CaNiO3 (space group P63mc), no spin
functional: DFT (r2SCAN)
computed band gap: 1.68 eV

zinc-blende aluminium nitride
functional: LAK
computed band gap: 4.37 eV
experimental value: band gap = 5.4 eV (zincblende, indirect)